First-principles data

Tc6CoGe (P-6m2, No. 187)
functional: PBEsol, harmonic, at constant volume
harmonic C_v(298 K) from PBEsol: 185.6 J/(mol K)

Tl2ZnSnSe4 (I-42m, No. 121)
functional: PBEsol, harmonic, at constant volume
harmonic C_v(298 K) from PBEsol: 193.6 J/(mol K)